LDA gives the Zr(Pt) defect in MnP-type platinum silicide (25% Zr) a density of states within about 0.4 eV of the Fermi level of 0.472 states/eV per atom.
GW (G0W0 from r2SCAN) predicts that KIrS2 (P3m1) has a calculated smallest direct gap of 2.005 eV.
r2SCAN predicts that Ag6W3O8(TeO3)4 (C2/c) has a mean Bader charge (Ag) of 0.73 e, a mean Bader charge (W) of 3.03 e, a mean Bader charge (Te) of 2.40 e and a mean Bader charge (O) of -1.15 e.
r2SCAN+U+rVV10 gives NaLiFeCl5 (C2/c) an energy above hull of 63 meV/atom and a density of 2.29 g/cm³.
r2SCAN predicts that V3Mn (Pm-3n) has a nearest neighbours (V–V) of 2.35 Å and a nearest neighbours (V–Mn) of 2.63 Å.
r2SCAN predicts that BaTe2O6 (Cmcm) has an electrons per atom (filled shells, Ba 5p) of 6.0, a band centre from the valence band top (filled shells, Ba 5p) of -10.99 eV, an electrons per atom (filled shells, Te 5s) of 1.0, a band centre from the valence band top (filled shells, Te 5s) of -8.99 eV, an electrons per atom (filled shells, Te 5p) of 1.6 and a band centre from the valence band top (filled shells, Te 5p) of -5.20 eV.
r2SCAN predicts that the Cl(C) defect in MAX-phase Ta2GaC (1 in 8) has a lattice constant a of 3.094 Å, a lattice constant c of 13.97 Å, a mean distance from the doped site to its 6 nearest neighbours of 2.439 Å and a change in volume per atom of 2.208 %.
r2SCAN gives Ba3Zn2(BO3)3F (Pnma) a mean Bader basin volume (Ba) of 24.1 Å³, a mean Bader basin volume (Zn) of 10.3 Å³, a mean Bader basin volume (B) of 1.6 Å³, a mean Bader basin volume (O) of 15.5 Å³ and a mean Bader basin volume (F) of 14.7 Å³.
r2SCAN predicts that Ge incorporated on Ga or In sites at the In0.5Ga0.5P/GaAs(001) heterojunction interface (1.56×10¹⁴ per cm²) has an energy relative to the main interface site (in place of In, in the interior of In0.5Ga0.5P) of 0.10 eV.
r2SCAN + SOC gives n-type carriers in La2O2(O2) (C2/m) a highest power factor over relaxation time (with a coefficient of at least 100 microvolt per K, 300 K) of 13 ×10¹⁰ W/(m K² s).
CHGNet 0.3.0 (machine-learned potential) predicts that SnSi3Ge4 (P3m1) (at 1.5 GPa) has a lowest optical phonon at the zone centre (negative if imaginary) of 29.82 cm⁻¹.
r2SCAN gives Ta5Mo4Ni (P4/mmm) an elastic constant (C11) of 388 GPa, an elastic constant (C12) of 170 GPa, an elastic constant (C13) of 151 GPa, an elastic constant (C33) of 380 GPa, an elastic constant (C44) of 55.2 GPa and an elastic constant (C66) of 66.3 GPa.
r2SCAN gives BaPd3Ge (Imma) a states at the Fermi level per eV per atom of its element (Ba 5d) of 0.23, a states at the Fermi level per eV per atom of its element (Pd 4d) of 0.25, a states at the Fermi level per eV per atom of its element (Ge 4s) of 0.035 and a states at the Fermi level per eV per atom of its element (Ge 4p) of 0.76.
r2SCAN+rVV10 predicts that the Co (0001)/baryte-type BaSO4 (100) interface has a spacing of 2.06 Å.
r2SCAN+U gives La3Mo2O10 (P1) an effective density of valence states at 300 K of 6.7e+20 per cm³, a distance to the next valence band of its spin of 1.81 eV and a distance to the valence top of the other spin of 1.89 eV.
r2SCAN gives Zr5ZnAl4 (P4/mmm) a unscreened plasma energy of free electrons of 4.59 eV, a least unscreened plasma energy over polarisations of 3.26 eV, a lowest plasmon of 16.13 eV, a sunlight absorbed by an opaque piece of 43 %, a daylight through a 10 nm film of 28 % and a width of hyperbolic range of 0.00 eV.
r2SCAN gives Hf2PdGe2 (C2/m) a field gradient Vzz (Pd) of -2.95 ×10²¹ V/m², a field gradient's asymmetry (Pd) of 0.66, a quadrupole coupling size (Pd) of 47.1 MHz and a highest NQR line (Pd) of 13.2 MHz.
PBEsol predicts that CoCuIn3 (P3m1) has an elastic constant C33 of 206.4 GPa, an elastic constant C44 of 51.02 GPa, a Drude plasma energy (mean over directions) of 4.302 eV, a Drude plasma energy (in the basal plane) of 4.704 eV, a Drude plasma energy (along c) of 3.355 eV and a resistivity times mean free path, ρλ (mean over directions) of 16.16 10⁻¹⁶ Ω m².
r2SCAN+D3(BJ) gives an isolated sheet of HfPt2S6 (R-3) (3 layers) a cleavage energy of 0.38 J/m².
r2SCAN+rVV10 gives ScAl3 (110) [Pm-3m]/ZrMo2O8 (001) [C2/c] (remark: this method failed a lab check: work of separation) a work of separation of 2.67 J/m².
r2SCAN+U gives FeTi2(PO4)3 (R-3c) a field gradient Vzz (Fe) of -25.0 ×10²¹ V/m², a field gradient's asymmetry (Fe) of 0.00, a field gradient Vzz (Ti) of -4.39 ×10²¹ V/m², a field gradient's asymmetry (Ti) of 0.00, a quadrupole coupling size (Ti) of 26.2 MHz and a highest NQR line (Ti) of 5.62 MHz.
r2SCAN predicts that MoPt6Zn (P4/mmm) has a resistivity times mean free path along worst axis of 36.2 ×10⁻¹⁶ Ω m².
HSE06 gives Mg2Hg6S5Se3 (P3m1) a calculated smallest direct gap of 0.414 eV.
r2SCAN gives Ca2Pt2ZnIn3 (Cm) a shear modulus of 26.2 GPa, a Young's modulus of 70.0 GPa, a Poisson ratio of 0.34, a density of 8.39 g/cm³, a hydrostatic bulk modulus of 68.9 GPa and a universal anisotropy index of 2.1.